DFT results

1. ScGa4AlN6 in P3m1, point defect V_{N}^× (site 4 of 6), 36 atoms/cell: LDA net spin magnetization integrated over the cell 1 μB, largest atomic spin magnetic moment 0.130 μB
2. RhPdZnSn in I-4m2: r2SCAN intraband plasma frequency 6.43 eV, rms electron group velocity at EF 8.08 ×10⁵ m/s, product of electrical resistivity ρ and carrier mean free path λ 10.8 ×10⁻¹⁶ Ω m², ħω_p,min 5.42 eV, largest intraband plasma frequency 8.08 eV, product of resistivity and electron mean free path along the most favourable axis 7.28 ×10⁻¹⁶ Ω m²
3. Mn5Fe3 in Cmmm: r2SCAN (remark: doubtful; without LO-TO splitting) maximum zone-center phonon frequency (no LO-TO splitting) 262 cm-1
4. tetragonal Ba2SnO4(001)/tetragonal Ca4P2O(001) interface: r2SCAN+rVV10 interface separation energy 0.671 J m⁻², smallest cross-interface atomic separation 2.39 Å, dipole potential step across the interface -1.98 eV